Simulation summary

Q: What does r²SCAN with the coupling to phonons give for HfZr4N (#15)?
A: The Sommerfeld constant γ from r2SCAN is 11.26 mJ/(mol K²).